Calculated properties

tetragonal O6Sc2W (P42/mnm), holmium incorporated on the scandium sublattice, in the growth environment that most promotes this defect by r2SCAN with HSE06 band edges -> defect formation energy with E_F halfway between the VBM and CBM 0.77 eV
monoclinic ordered Sr0.25Ca0.75MgSi2O6 (P2) by r2SCAN shifted to the HSE06 gap -> refractive index n at 39° from [100] (λ = 589 nm) 1.66, n (E ∥ b, λ = 589 nm) 1.67, n(589 nm) at 23° from c 1.69
BaBiAuTe3 (P21/m) by r2SCAN+rVV10 -> energy above the hull (EAH) 49 meV atom⁻¹, cohesive energy E_c 3.47 eV atom⁻¹, density 7.57 g/cm^3, formation energy E_f calculated with spin–orbit coupling (SOC) -0.741 eV atom⁻¹
rhombohedral Ag4GaMg3 (R-3m) by r²SCAN -> partial DOS of Ag 4d states at E_F per eV and Ag atom 0.030, partial DOS of Ga 4s states at E_F per eV and Ga atom 0.078, partial DOS of Ga 4p states at E_F per eV and Ga atom 0.40
irarsite (AsIrS) (P213) by r2SCAN+rVV10 -> bulk modulus B 188 GPa
tetragonal AgGe4Te5 (I4/mmm) by r2SCAN+rVV10 -> Re(ε) at 633 nm -26, dielectric loss factor ε″ at 633 nm wavelength 42
orthorhombic Hf2Mg7Ni2 (Cmmm) by r²SCAN -> magnetization M 0.00 Bohr magnetons per atom
monoclinic Cl8Pu2RbTl (P2/m) by r2SCAN+rVV10 shifted to the HSE06 gap -> refractive index n at 30° from [100] (λ = 589 nm) 1.66, n (E ∥ b, λ = 589 nm) 1.73, n(589 nm) at 29° from c 1.76
monoclinic Nb2Ta (C2/m), +1.5% [100] uniaxial strain by MACE-MPA-0 (machine-learned potential) -> softest optical mode frequency at q = 0 (negative if unstable) 136.3 cm-1
tetragonal Ga4Pt3TiY2 (P-4m2) by r²SCAN -> Bader partial charge averaged over Y sites 1.79 e, Bader partial charge averaged over Ti sites 1.28 e, Bader partial charge averaged over Pt sites -1.67 e, Bader partial charge averaged over Ga sites 0.04 e
Mo5P3 (Pnma) by r2SCAN+rVV10 -> density 8.37 g/cm^3, formation energy ΔE_cp relative to the most competing phases 124 meV atom⁻¹, cohesive energy E_c 5.51 eV atom⁻¹, electronic DOS g(E_F) 0.82 per eV per atom
Chevrel-phase Mo3Se4 by r²SCAN -> R at λ = 450 nm 37 %, R at λ = 550 nm 38 %, R at λ = 633 nm 42 %, R at λ = 650 nm 42 %
orthorhombic B6ScTa4 (Cmmm) by r²SCAN -> second-order elastic constant C44 246 GPa, second-order elastic constant C55 275 GPa, second-order elastic constant C66 216 GPa
NaSbO3/PbTiO3 heterojunction on a (001) K0.5Na0.5NbO3 substrate by a dielectric-dependent hybrid + spin-orbit coupling -> VBM of the first layer relative to the second layer -1.80 eV, calculated bandgap of the first layer 3.04 eV, calculated bandgap of the second layer 2.46 eV
orthorhombic MnS5Sr2Zr (Cmc21), (130) facet, terminated by 2 S over S, from the bulk band edges by r²SCAN -> surface electron affinity 4.49 eV
monoclinic MgPb2SnTe4 (P2/m) by r²SCAN -> softest optical mode frequency at q = 0 (negative if unstable) 29.89 cm-1
orthorhombic AsNi2Si (Pbca) by r²SCAN -> shear elastic modulus 66.4 GPa, Young's modulus 175 GPa, Poisson's coefficient ν 0.31, density 6.96 g/cm^3, bulk modulus of elasticity 157 GPa, universal elastic anisotropy (A_U) 0.57
monoclinic Ca2Fe2N3 (C2/m) by r²SCAN -> energy above the hull (EAH) 6 meV atom⁻¹, cohesive energy E_c 4.71 eV atom⁻¹, density 4.20 g/cm^3
InHSe (P-1) by RPA@r2SCAN -> heat of formation -0.40 eV atom⁻¹
orthorhombic CPV3 (Cmcm) by r²SCAN -> second-order elastic constant C44 118 GPa, second-order elastic constant C55 166 GPa, second-order elastic constant C66 162 GPa
tetragonal BeCdP4Si2 (I-4), chromium incorporated on the cadmium sublattice, in the growth environment that most promotes this defect by r2SCAN with HSE06 band edges -> defect formation energy ΔH_D,q (q = +2, E_F = E_V) 0.07 eV, defect formation energy ΔH_D,q (q = +1, E_F = E_V) 0.17 eV, defect formation energy ΔH_D,q (q = 0, E_F = E_V) 0.89 eV, defect formation energy ΔH_D,q (q = -1, E_F = E_V) 2.28 eV
orthorhombic BaCaSn (Pnma), temperature: 300, mass of: Ca, mass: 87.6 by Boltzmann equation in r2SCAN+rVV10, with Ca's mass set to 87.6 -> average lattice thermal conductivity at 300 K (BTE, r2SCAN) with the atomic mass of one element changed 1.58 W m-1 K-1, lattice thermal conductivity along the most conductive direction at 300 K (BTE, r2SCAN, atomic mass of one element changed) 1.84 W m-1 K-1, lowest directional κ_L at 300 K (r2SCAN, phonon BTE, mass of one element altered) 1.40 W m-1 K-1, κ_lat anisotropy ratio (max/min) at 300 K from the r2SCAN phonon BTE with mass substitution on a single element 1.31, r2SCAN BTE isotope-pure κ_ph at T = 300 K, averaged over directions, with one element assigned a different mass 1.60 W m-1 K-1, mean phonon Γ/ω at 300 K (r2SCAN BTE, atomic mass of one species altered) 1.40 %
orthorhombic Ag5SbS4(010) grown on rhombohedral Bi2Te3(0001) by r2SCAN+rVV10 -> work of interfacial separation 0.24 J/m^2, d_min (film–substrate) 3.38 Å, interface dipole (ID) 0.28 eV
monoclinic IrSnTe4 (C2/m) by r2SCAN+rVV10 -> imaginary part of the dielectric constant due to interband transitions at 3 eV 14, imaginary part of the dielectric constant due to interband transitions at 5 eV 8.3
orthorhombic ordered Ga0.5Al0.5BP2 (Amm2) by PET-OMAD-S (machine-learned potential) -> cell volume per atom 15.5 A^3/atom
orthorhombic S3Sc2 (Fddd), phosphorus incorporated on the sulfur sublattice, 32h position, fractional coordinates 0.12, 0.37, 0.21 by r2SCAN with HSE06 band edges (remark: further charges may be stable) -> zero-phonon transition energy for electron capture by the q = 0 defect 1.21 eV, structural relaxation energy after a defect of charge 0 captures an electron 0.47 eV, mean phonon energy of the q → q − 1 electron-capture transition with q = 0 34 meV, S (Huang–Rhys, lower bound) for e⁻ capture at q = 0 13.6, classical activation energy for non-radiative electron capture by a centre of charge 0 0.29 eV, photoluminescence peak energy for radiative recombination of a conduction-band electron with the defect in charge state 0 0.74 eV
SiO2(100) (I-42d)/M-LiTa3O8(110) interface by r2SCAN+rVV10 with HSE06 band edges -> VBM of the film relative to the substrate -0.34 eV, CBM of the film relative to the substrate 2.58 eV
P63/mmc Nd(0001) on Fddd RuGa2(010) by r2SCAN+rVV10 with HSE06 band edges (remark: this method failed a lab check: a barrier's change between two metals on one substrate; 4f levels left out) -> electron injection barrier 0.782 eV, hole injection barrier -0.192 eV
cubic Mo3Ta5 (Im-3m) by r²SCAN -> mean density of states in a window of roughly ±0.2 eV centred on E_F 0.965 states/eV per atom
half-Heusler AsCoTi, temperature: 300 K by r²SCAN -> frequency at 50% cumulative lattice thermal conductivity 135 cm-1, frequency at 90% cumulative lattice thermal conductivity 229 cm-1
tetragonal SnO(001)/trigonal Si3N4(10-10) interface by r2SCAN+rVV10 with HSE06 band edges -> VBM of the film relative to the substrate 1.81 eV, CBM of the film relative to the substrate -4.09 eV
La2NiO4 (I4/mmm) by r2SCAN+U -> heat of formation -3.03 eV atom⁻¹